DFT results

With r2SCAN+rVV10, we obtain for orthorhombic Ba4AsS2 [Cmcm] an elastic constant (C44) of 11.6 GPa, an elastic constant (C55) of 19.8 GPa and an elastic constant (C66) of 29.1 GPa.

Calculations on cubic HfAgAuZn [F-43m] with r2SCAN meta-GGA yield an elastic constant (C11) of 148 GPa, an elastic constant (C12) of 139 GPa and an elastic constant (C44) of 60.0 GPa.

With r2SCAN meta-GGA, we obtain for monoclinic Ga2Ti7O6 [C2/m] an elastic constant (C46) of 4.0 GPa.

With r2SCAN+U, we obtain for ZnMnP2O7 [P-1] an elastic constant (C24) of -6.9 GPa, an elastic constant (C25) of 3.0 GPa, an elastic constant (C26) of -4.3 GPa, an elastic constant (C34) of -9.5 GPa, an elastic constant (C35) of 15.7 GPa and an elastic constant (C36) of -15.0 GPa.

Calculations on orthorhombic Ti2Ni3Pt3 [Pmmm] with r2SCAN meta-GGA yield an elastic constant (C44) of 149 GPa, an elastic constant (C55) of 137 GPa and an elastic constant (C66) of 137 GPa.

With r2SCAN meta-GGA, we obtain for tetragonal TiV5Sn2 [P-4m2] an elastic constant (C11) of 233 GPa, an elastic constant (C12) of 57.5 GPa, an elastic constant (C13) of 64.9 GPa, an elastic constant (C33) of 210 GPa, an elastic constant (C44) of 52.9 GPa and an elastic constant (C66) of 49.0 GPa.

Calculations on triclinic Ni2P2Se3S3 [P1] with r2SCAN+rVV10 yield an elastic constant (C45) of -0.9 GPa, an elastic constant (C46) of 1.9 GPa and an elastic constant (C56) of 0.2 GPa.

Calculations on triclinic C30H34Co2N4O8 [P-1] with r2SCAN+rVV10 yield an elastic constant (C11) of 42.4 GPa, an elastic constant (C12) of 20.6 GPa, an elastic constant (C13) of 13.7 GPa, an elastic constant (C22) of 25.7 GPa, an elastic constant (C23) of 12.4 GPa and an elastic constant (C33) of 22.9 GPa.

With r2SCAN meta-GGA, we obtain for monoclinic K3Ta2AsS11 [Cc] an elastic constant (C44) of 10.0 GPa, an elastic constant (C55) of 13.0 GPa, an elastic constant (C66) of 11.1 GPa, an elastic constant (C15) of -7.0 GPa, an elastic constant (C25) of -1.1 GPa and an elastic constant (C35) of -2.0 GPa.

With r2SCAN meta-GGA, we obtain for triclinic Li4HP5O15 [P-1] an elastic constant (C45) of 8.9 GPa, an elastic constant (C46) of 5.1 GPa and an elastic constant (C56) of 6.9 GPa.

Calculations on tetragonal Ca2Pt7InP3 [I-4m2] with r2SCAN meta-GGA yield an elastic constant (C11) of 230 GPa, an elastic constant (C12) of 126 GPa, an elastic constant (C13) of 128 GPa, an elastic constant (C33) of 237 GPa, an elastic constant (C44) of 54.8 GPa and an elastic constant (C66) of 42.3 GPa.

Calculations on L10 CrPt [P4/mmm] with r2SCAN meta-GGA yield an elastic constant (C11) of 385 GPa, an elastic constant (C12) of 52.7 GPa, an elastic constant (C13) of 140 GPa, an elastic constant (C33) of 340 GPa, an elastic constant (C44) of 161 GPa and an elastic constant (C66) of 91.1 GPa.